With HSE06, we obtain for a P$_{\mathrm{La}}$ center in non-crystalline O-La-Si (18.2 at.% La and 18.2 at.% Si, balance O) (remark: this method missed its lab check; a learned potential made the glass) a standard deviation over sites of the vertical level above valence band (charge +1 to 0) of 0.16 eV, a standard deviation over sites of the vertical level above valence band (charge 0 to +1) of 0.22 eV and a standard deviation over sites of the vertical level above valence band (charge -1 to 0) of 0.57 eV.

Calculations on a Nb$_{\mathrm{Ge}}$ center in non-crystalline O-Ge (33.3 at.% Ge, balance O) with HSE06 (remark: this method missed its lab check; a learned potential made the glass; only 2 of 6 sites gave a value) yield a standard deviation over sites of the vertical level above valence band (charge +1 to 0) of 0.03 eV.